Calculated properties

crystal, symmetry, theory, density of states at the Fermi energy [per eV per atom]
MoMnFe, "Imma, #74", r2SCAN, 0.89
C16H8Br4I3S12, "P-1, #2", r2SCAN+rVV10, 0.12
CeAs, "Fm-3m, #225", r2SCAN+rVV10, 0.92
Mg2AgIn, Pmm2, r2SCAN, 0.27
Sr12RhAu6, "R-3, #148", r2SCAN, 0.47
LaRu2AlC, "Cmcm, #63", r2SCAN, 0.80
La3Ni3Ga2, "Cmcm, #63", r2SCAN, 0.74
ScMgIr, "P-62m, #189", r2SCAN, 0.45
Li2NpZr2S6, "C2/m, #12", r2SCAN, 0.34
CrRh4Al3, "Pmmm, #47", r2SCAN, 0.49
Ta6VAl, Pm-3, r2SCAN, 0.93
FeNiPt2, "P4/mmm, #123", r2SCAN, 0.98
Zr2CoP2, "P6_3/mmc, #194", r2SCAN, 0.25
Y2ZnTe, "Cmcm, #63", r2SCAN+rVV10, 0.63
Y5Ga2Bi, "I4/mcm, #140", r2SCAN, 0.71
Ca2Ir3PtSi4, "P-4m2, #115", r2SCAN, 0.56
Hg3PaS2Cl6, "C2/m, #12", r2SCAN+rVV10, 0.27
RbPdPuTe3, "P2_1/m, #11", r2SCAN+rVV10, 0.40
Sc6Si2BiSe3, "C2/m, #12", r2SCAN, 0.24
Rb2AgPbF6, "Fm-3m, #225", r2SCAN, 0.15
VFeCoSn, "F-43m, #216", r2SCAN, 0.47
Mg6Cu2Zn, Immm, r2SCAN, 0.34
HfCl3, "P6_3/mcm, #193", r2SCAN+rVV10, 0.10
Y2IrSi3, "P6_3/mmc, #194", r2SCAN, 0.24
Sr2AgSb, Amm2, r2SCAN+rVV10, 0.13
ScHf4N5, "I4/m, #87", r2SCAN, 0.27
Sc5Si2Se2, Cmce, r2SCAN, 0.57
ordered Ga0.75Al0.25, "Cmmm, #65", r2SCAN, 0.36
ordered Hf0.75Zr0.25As, "P3m1, #156", r2SCAN, 0.30
La2VN2, "C2/m, #12", r2SCAN, 0.56
Hf2Rh3In2, "R-3m, #166", r2SCAN, 0.26
Ca2Ni5Sb3, Cmc21, r2SCAN, 0.52